Computed values

Hf2 Pt3 Zn1 (P4mm, no. 99) / r2SCAN / mean Bader charge (Hf) 1.88 e / mean Bader charge (Pt) -1.28 e / mean Bader charge (Zn) 0.08 e
Ag2 O4 P1 (I4/mmm, no. 139) / r2SCAN / mean Bader charge (Ag) 0.88 e / mean Bader charge (P) 3.86 e / mean Bader charge (O) -1.40 e
HoIr2Si2 (P4/nmm) / r2SCAN / mean Bader charge (Ho) 1.75 e / mean Bader charge (Ir) -2.05 e / mean Bader charge (Si) 1.18 e
La2 Mg1 Zr1 (P4/mmm, no. 123) / r2SCAN / mean Bader charge (La) 0.37 e / mean Bader charge (Mg) -0.23 e / mean Bader charge (Zr) -0.50 e
hannayite ((NH4)2Mg3(HPO4)4·8H2O) / r2SCAN+rVV10 / mean Bader charge (N) -1.21 e / mean Bader charge (H) 0.60 e / mean Bader charge (Mg) 1.78 e / mean Bader charge (P) 3.87 e / mean Bader charge (O) -1.47 e
Nb1 Te4 V1 (P2/m, no. 10) / r2SCAN+rVV10 / mean Bader charge (Nb) 1.28 e / mean Bader charge (V) 1.12 e / mean Bader charge (Te) -0.60 e
K2NaUBr6 (P21/c) / r2SCAN+U / mean Bader charge (K) 0.87 e / mean Bader charge (Na) 0.88 e / mean Bader charge (U) 2.02 e / mean Bader charge (Br) -0.77 e
Cs10Po4Se (I4/m) / r2SCAN+rVV10 / mean Bader charge (Cs) 0.73 e / mean Bader charge (Po) -1.44 e / mean Bader charge (Se) -1.50 e
Ge1 Mg2 Pt1 (P2_1/m, no. 11) / r2SCAN / mean Bader charge (Mg) 1.58 e / mean Bader charge (Pt) -2.36 e / mean Bader charge (Ge) -0.81 e
Au2 La1 Pd4 (I4/mmm, no. 139) / r2SCAN / mean Bader charge (La) 1.67 e / mean Bader charge (Pd) -0.27 e / mean Bader charge (Au) -0.29 e
Ge1 Mg2 Rh4 Ti1 (P4/mmm, no. 123) / r2SCAN / mean Bader charge (Mg) 1.60 e / mean Bader charge (Ti) 1.52 e / mean Bader charge (Rh) -1.22 e / mean Bader charge (Ge) 0.18 e
Al8 Hf1 (I4/mmm, no. 139) / r2SCAN / mean Bader charge (Hf) 0.64 e / mean Bader charge (Al) -0.08 e
B6 Fe2 Pa1 (Immm, no. 71) / r2SCAN / mean Bader charge (Pa) 1.77 e / mean Bader charge (Fe) 0.52 e / mean Bader charge (B) -0.47 e
Al1 Pt6 Ti5 (Cmmm, no. 65) / r2SCAN / mean Bader charge (Ti) 1.42 e / mean Bader charge (Pt) -1.47 e / mean Bader charge (Al) 1.74 e
K2SrNpO4 (P2/m) / r2SCAN+U / mean Bader charge (K) 0.81 e / mean Bader charge (Sr) 1.55 e / mean Bader charge (Np) 2.39 e / mean Bader charge (O) -1.39 e
B2 Ca1 Eu2 O6 (C2/m, no. 12) / r2SCAN / mean Bader charge (Ca) 1.58 e / mean Bader charge (Eu) 1.61 e / mean Bader charge (B) 2.39 e / mean Bader charge (O) -1.60 e